Simulation summary

Calculations on RbGeO in #139 (at 1 GPa) with DFT-HSE06 yield a calculated band-gap energy of 0.0 eV.

Calculations on SrScIn2 in #123 with DFT-r2SCAN yield an unscreened Drude plasma energy of 4.24 eV, a lowest unscreened intraband plasma energy over electric-field directions of 3.74 eV, a lowest bulk plasmon energy of 11.42 eV, a plasmonic figure of merit −ε′/ε″ at 633 nm of 0.13, a solar absorptance αs (opaque) of 43 % and a light transmittance τv of a 10 nm layer of 25 %.